compound  symmetry  theory  result
RuNiAl2  Fm-3m  r²SCAN  volume of the conventional unit cell 200.9 Å³; number of formula units Z 4; volume per atom 12.56 Å³
NbRh  Pm-3m  LDA  volume of the conventional unit cell 30.81 Å³; number of formula units Z 1; volume per atom 15.40 Å³
TiCoAl  P3m1  GGA-PBEsol  volume of the conventional unit cell (3 atoms) 41.65 Å³
BiTaSe4  I41/a  r2SCAN+D3(BJ)-ATM  volume of the conventional unit cell (Z = 4) 656.1 Å³
AgMo3O6(PO4)2  P21/m  r2SCAN+U  volume of the conventional unit cell 513.6 Å³; number of atoms in the cell 40; volume per atom 12.84 Å³
WN2  P-6m2  r²SCAN  volume of the conventional unit cell (Z = 1) 28.53 Å³
Ti7Ni6  R-3m  HSE  volume of the conventional unit cell (hexagonal axes, 39 atoms) 527.0 Å³
Si  -  GGA-PBE  volume of the conventional unit cell 163.5 Å³; number of atoms in the cell 8
La2NiIr4Si3  P-4m2  r²SCAN  volume of the conventional unit cell 174.6 Å³; number of atoms in the cell 10; volume per atom 17.46 Å³
rhombohedral Sb2Se3  R-3m  PET-OMAD-S+D3(BJ) (machine-learned potential)  volume of the conventional unit cell (hexagonal axes) 372.3 Å³; number of formula units Z 3
ScCr2AlO6  R3  MACE-MPA-0+D3(BJ) (machine-learned potential)  volume of the conventional unit cell (hexagonal axes, Z = 3) 303.7 Å³
Ca2Fe2O5  Cmce  r2SCAN+U  volume of the conventional unit cell (36 atoms) 431.6 Å³
TaWS  P4/nmm  vdW-DF3-opt2  volume of the conventional unit cell 97.98 Å³; number of atoms in the cell 6
RbBaPdS7  C2/m  r2SCAN+rVV10  volume of the conventional unit cell 1023 Å³; number of formula units Z 4
LuFeC4  I4/mmm  GGA-PBE  volume of the conventional unit cell (Z = 8) 429.6 Å³
MgCN2  C2/m  r²SCAN  volume of the conventional unit cell 86.41 Å³; number of atoms in the cell 8; volume per atom 10.80 Å³
Ga5AlN6  P3m1  PET-OMAD-S+D3(BJ) (machine-learned potential)  volume of the conventional unit cell 132.5 Å³; number of formula units Z 1
FeNi2MgN  P4/mmm  HSE  volume of the conventional unit cell (5 atoms) 56.94 Å³
Hf2S  P63/mmc  r²SCAN  volume of the conventional unit cell (Z = 2) 116.3 Å³
marcasite-type CuSe2  -  PET-OMAD-S (machine-learned potential)  volume of the conventional unit cell 112.8 Å³; number of formula units Z 2
Mn3BiSb2  Cmcm  r²SCAN  volume of the conventional unit cell 539.5 Å³; number of formula units Z 4
anatase-type SnO2  I41/amd  rigid-ion Morse (force field)  volume of the conventional unit cell 158.7 Å³; number of atoms in the cell 12
RuRh2Zn  I-4m2  r²SCAN  volume of the conventional unit cell 108.4 Å³; number of atoms in the cell 8; volume per atom 13.56 Å³
ZrAs  P63mc  GGA-PBEsol  volume of the conventional unit cell (4 atoms) 103.7 Å³
SiGeCO6  P2  SevenNet-0+D3(BJ) (machine-learned potential)  volume of the conventional unit cell (9 atoms) 111.4 Å³
InGaSb2  P3m1  SCAN  volume of the conventional unit cell (4 atoms) 126.7 Å³
P2S3  C2  r2SCAN+D4  volume of the conventional unit cell 468.8 Å³; number of atoms in the cell 20; volume per atom 23.44 Å³
Co2VO4  R3m  r²SCAN  volume of the conventional unit cell (hexagonal axes) 431.3 Å³; number of atoms in the cell 42
Ni(NO3)2  Pa-3  r2SCAN+U  volume of the conventional unit cell 406.8 Å³; number of atoms in the cell 36; volume per atom 11.30 Å³
Hf5Sn2Te3Se9  Pm  r2SCAN+rVV10  volume of the conventional unit cell 536.9 Å³; number of atoms in the cell 19
TiCu2Zn  F-43m  LAK  volume of the conventional unit cell (Z = 4) 220.0 Å³; volume per atom 13.75 Å³
LaY2BiSe4  P4/mmm  PET-OMat-S (machine-learned potential)  volume of the conventional unit cell 211.9 Å³; number of formula units Z 1